Formula & Space group & Case & Functional & Remark & Result \\
\hline
Zr₃Hf on an a-SiO₂ substrate & - & - & r2SCAN with HSE06 band edges & a learned potential made the glass; doubtful & Schottky barrier height for holes 5.471 eV \\
Bi2O2S & I4/mmm & holes & HSE06+SOC & - & thermoelectric power (TEP) at 300 K with doping of 1e+18 per cubic centimetre 801 uV/K; thermoelectric power (TEP) at 300 K with doping of 1e+19 per cubic centimetre 602 uV/K; thermoelectric power (TEP) at 300 K with doping of 1e+20 per cubic centimetre 404 uV/K; thermoelectric power (TEP) at 300 K with doping of 1e+21 per cubic centimetre 203 uV/K \\